Q: What does MACE-MPA-0 (machine-learned potential) give for HgSiN2 [P3m1]?
A: The conventional cell volume is 50.08 Å³ and the number of formula units Z is 1.

Task: estimate the r²SCAN+rVV10 result for ScInN2 [R3m].
Answer: conventional cell volume (hexagonal axes) 179.7 Å³, number of formula units Z 3 and volume per atom 14.98 Å³

Q: What does DFT (PBEsol) give for wolframite-type MgMoO4 [P2/c]?
A: The conventional cell volume (12 atoms) is 130.4 Å³.

Task: estimate the DFT (r2SCAN) result for AlAuS$_2$ [C2/c].
Answer: conventional cell volume 303.4 Å³ and number of formula units Z 4

Q: What does r²SCAN+rVV10 give for tin telluride (SnTe) [Pnma]?
A: The conventional cell volume (Z = 4) is 257.9 Å³.

Q: What does DFT (PBE) give for Sc4GaN5 [C2/m]?
A: The conventional cell volume is 223.6 Å³ and the number of atoms in the cell is 20.

Q: What does DFT (r2SCAN) give for Au$_2$Ag$_3$Mg$_3$ [Pmmm]?
A: The conventional cell volume is 140.4 Å³, the number of formula units Z is 1 and the volume per atom is 17.55 Å³.

Q: What does DFT (r2SCAN) give for copper diphosphide (CuP$_2$) [P2$_1$/c]?
A: The conventional cell volume (12 atoms) is 191.8 Å³.

Task: estimate the TPSS result for WAs [I4$_1$md].
Answer: conventional cell volume 129.4 Å³ and number of atoms in the cell 8

Task: estimate the SevenNet-0 (machine-learned potential) result for GaRu$_3$ [Pm$\bar{3}$m].
Answer: conventional cell volume (Z = 1) 55.83 Å³

Q: What does DFT (r2SCAN) give for silver dichromate (Ag$_2$Cr$_2$O$_7$) [P$\bar{1}$]?
A: The conventional cell volume is 291.9 Å³ and the number of formula units Z is 2.

Task: estimate the DFT (LDA) result for InNi$_2$U [Fm$\bar{3}$m].
Answer: conventional cell volume (Z = 4) 252.7 Å³

Task: estimate the DFT (PBEsol) result for CdGa2Se4 [P-42m].
Answer: conventional cell volume (7 atoms) 177.0 Å³

Q: What does HISS give for NbTiAs [P4/nmm]?
A: The conventional cell volume is 96.26 Å³, the number of atoms in the cell is 6 and the volume per atom is 16.04 Å³.

Q: What does DFT (r2SCAN) give for K$_3$LuB$_2$O$_6$ [Pnma]?
A: The conventional cell volume is 674.4 Å³ and the number of atoms in the cell is 48.

Q: What does DFT (r2SCAN) give for Al$_3$In$_3$P$_2$Sb$_4$ [P3m1]?
A: The conventional cell volume is 348.8 Å³ and the number of atoms in the cell is 12.